crystal & space group & theory & remark & result & experiment \\
\hline
ZnCl2 & Pna21 & r²SCAN+rVV10 & - & energy above hull 0.0 meV/atom; cohesive energy 2.86 eV/atom; density 3.12 g/cm³ & density 2.98 g/cm³ (δ, calculated from lattice parameters); ZnCl2 (phase not stated): cohesive energy 2.73 eV per atom (heats of formation) \\
cubic Sc$_{2}$HgS$_{4}$ & Fd-3m & r2SCAN & - & energy above hull 0.0 meV/atom; cohesive energy 4.55 eV/atom; density 4.42 g/cm³; formation energy with spin-orbit coupling -1.650 eV/atom & - \\
triclinic Cr$_{3}$MgY$_{4}$O$_{12}$ & P-1 & r²SCAN+U & - & energy above hull 5 meV/atom; density 5.51 g/cm³ & - \\
orthorhombic VLiN$_{2}$ & Pna2$_{1}$ & r2SCAN & - & energy above hull 0.0 meV/atom; cohesive energy 4.97 eV/atom; density 3.19 g/cm³ & - \\
orthorhombic BaSi$_{2}$O$_{5}$ & Pnma & r2SCAN & - & energy above hull 0.0 meV/atom; cohesive energy 6.37 eV/atom; density 3.76 g/cm³ & density 3.7 g/cm³ (orthorhombic, 298 K) \\
CrTiF₆ & C2/m & r²SCAN+U & - & energy above hull 3 meV/atom; density 3.37 g/cm³ & - \\
monoclinic C$_{9}$H$_{11}$Cl$_{2}$NO$_{2}$ & C2/m & r²SCAN+rVV10 & - & energy above hull 238 meV/atom; cohesive energy 4.61 eV/atom; density 1.69 g/cm³ & - \\
TlBa3Br7 & Cmcm & r²SCAN+rVV10 & - & energy above hull 89 meV/atom; cohesive energy 3.94 eV/atom; density 4.39 g/cm³; formation energy with spin-orbit coupling -2.157 eV/atom & - \\
orthorhombic Nb$_{2}$Ba$_{2}$TeO$_{10}$ & Pbca & r2SCAN & - & energy above hull 0.0 meV/atom; cohesive energy 5.86 eV/atom; density 5.49 g/cm³; formation energy with spin-orbit coupling -2.681 eV/atom & - \\
monoclinic Tl$_{3}$NaCs$_{2}$Br$_{6}$ & C2/m & r²SCAN+rVV10 & - & energy above hull 58 meV/atom; cohesive energy 2.96 eV/atom; density 5.09 g/cm³; formation energy with spin-orbit coupling -1.362 eV/atom & - \\
trigonal VMg$_{2}$I$_{6}$ & P-31m & r²SCAN+U+rVV10 & - & energy above hull 0.0 meV/atom; density 4.71 g/cm³; formation energy with spin-orbit coupling -1.055 eV/atom & - \\
Sr2TbCu2GaO7 & Ima2 & r2SCAN & 4f levels left out & energy above hull 0.0 meV/atom; density 6.34 g/cm³; net moment without 4f moments 0.00 μB per formula unit & - \\